DFT results

compound, symmetry, functional, result
tetragonal K4TiMn2As4, "I-42m, #121", r2SCAN+rVV10, unit cell volume (22 atoms) 590.0 Å³
trigonal Ni2Cr2Ge2O9, "P-3c1, #165", r2SCAN+U, unit cell volume 291.9 Å³; number of atoms in the cell 30
Ba3CaHf2O8, P-3m1, HSE06 hybrid DFT, unit cell volume 251.5 Å³; number of formula units Z 1
Mg13GeO12, P4/nmm, r2SCAN meta-GGA, unit cell volume (52 atoms) 526.8 Å³
tetragonal Mn5Fe2Co7, "P4/mmm, #123", PET-OMat-S (machine-learned potential), unit cell volume (Z = 1) 162.6 Å³; volume per atom 11.61 Å³
triclinic In6N2P2SbAs, "P1, #1", GGA-PBEsol, unit cell volume (Z = 1) 278.1 Å³
SnGe2N4, Fd-3m, r2SCAN meta-GGA, unit cell volume 616.0 Å³; number of formula units Z 8
tetragonal CdZnTe2, "I-42d, #122", r2SCAN+rVV10, unit cell volume (16 atoms) 502.6 Å³
Fe7Ni5, Cmmm, r2SCAN meta-GGA, unit cell volume (Z = 2) 274.1 Å³
cubic GeSiO4, "F-43m, #216", MS2, unit cell volume 460.5 Å³; number of formula units Z 4
V5Cr, P4/mmm, r2SCAN meta-GGA, unit cell volume 77.32 Å³; number of atoms in the cell 6
orthorhombic TiNbRh6In4, "Cmmm, #65", GGA-PBEsol, unit cell volume (24 atoms) 382.9 Å³; volume per atom 15.95 Å³
orthorhombic NbMoO5, "Amm2, #38", GGA-PBEsol, unit cell volume 187.1 Å³; number of atoms in the cell 14
trigonal KCe2I6, "P-31m, #162", r2SCAN+U, unit cell volume 449.3 Å³; number of formula units Z 1
monoclinic C4H8N2S2, "C2/c, #15", r2SCAN+rVV10, unit cell volume (64 atoms) 590.7 Å³
TiMo2CrN4, P3m1, MACE-MPA-0 (machine-learned potential), unit cell volume 76.79 Å³; number of atoms in the cell 8